DFT results

CaI$_{2}$/ZrNBr heterobilayer
functional: r2SCAN+rVV10 with HSE06 band edges
CBO (CaI$_{2}$ − ZrNBr): 2.00 eV